{"formula": "trigonal LaHfSbO6", "sg": "P-31c, no. 163", "xc": "r2SCAN", "principal component of the electric field gradient at the oxygen site [×10²¹ V/m²]": 7.04, "O quadrupolar asymmetry parameter η_Q": 0.24, "O NQCC (absolute value) [MHz]": 4.36, "highest ν_NQR(O) [MHz]": 1.29}
{"formula": "orthorhombic molybdenum diphosphide", "sg": "Cmc21, no. 36", "xc": "HSE06 + spin-orbit coupling", "intrinsic thermopower at room temperature with a scattering rate proportional to the density of states [uV/K]": -23, "intrinsic thermopower at 600 K with a scattering rate proportional to the density of states [uV/K]": -69, "intrinsic thermopower at 900 K with a scattering rate proportional to the density of states [uV/K]": -79}